Calculated properties

At the r2SCAN's bands fitted to HSE06's (with spin-orbit coupling) level, CdInAlTe4 (space group I-4) shows an E_CBM − E_VBM of the bands used (HSE06+SOC) of 1.74 eV.
According to r2SCAN's bands fitted to HSE06's (with spin-orbit coupling), Cu2CdO4 (space group I41/a) has an E_CBM − E_VBM of the bands used (HSE06+SOC) of 1.73 eV.
According to r2SCAN's bands fitted to HSE06's (with spin-orbit coupling), CuBS2 (space group I-42d, tetragonal) has an E_CBM − E_VBM of the bands used (HSE06+SOC) of 2.74 eV.
At the r2SCAN's bands fitted to HSE06's (with spin-orbit coupling) level, CdAsP (space group I2_12_12_1, orthorhombic) (temperature: 600, bands: hse06, carriers: holes, doping: 19) shows an E_CBM − E_VBM of the bands used (HSE06+SOC) of 1.17 eV.